Computed values

According to r2SCAN, Ti4GaN2S in P-6m2 has a mean Bader basin volume V_Bader of Ga of 21.9 Å3, a mean Bader basin volume V_Bader of Ti of 9.2 Å3, a mean Bader basin volume V_Bader of N of 11.7 Å3 and a mean Bader basin volume V_Bader of S of 18.0 Å3.